## VZnF$_{5}$ (C2/c)
PBEsol+DMFT results
largest long-lived d-shell local moment in the paramagnetic state: 1.966 μ_B
largest equal-time local magnetic moment of any d shell: 2.083 μ_B

## MnCu4Zn5 (P4/mmm)
PBEsol+DMFT results
largest long-lived d-shell local moment in the paramagnetic state: 2.719 μ_B
largest equal-time local magnetic moment of any d shell: 3.057 μ_B